{"formula": "V3AlC", "sg": "Pnma", "xc": "DFT (r2SCAN)", "main component Vzz of the EFG tensor at Al [×10²¹ V/m²]": -1.47, "quadrupole asymmetry parameter for aluminum": 0.02, "Al quadrupolar coupling constant CQ (absolute value) [MHz]": 5.22, "highest NQR transition frequency for Al [MHz]": 1.57, "main component Vzz of the EFG tensor at C [×10²¹ V/m²]": 0.75, "quadrupole asymmetry parameter for carbon": 0.73}
{"formula": "Cs2RbPa2O7", "sg": "I4/mmm", "xc": "DFT (r2SCAN)", "density of states at the Fermi level [per eV per atom]": 0.47}
{"formula": "SrAt2·2H2O", "sg": "C2/c", "xc": "r²SCAN shifted to the HSE06 gap+SOC", "computed onset–gap separation (E_onset − E_gap) [eV]": 0.25, "photon energy at which the direct absorption coefficient reaches 10 μm⁻¹ [eV]": 3.95, "direct optical absorption coefficient α at λ = 589 nm [per μm]": 0.00, "ideal solar cell efficiency for a 0.5 μm thick absorber with direct absorption only [%]": 10.0}
{"formula": "NaSbO2(OH)2", "sg": "C2/c", "xc": "r²SCAN+rVV10", "magnetic moment per atom [Bohr magnetons per atom]": 0.00}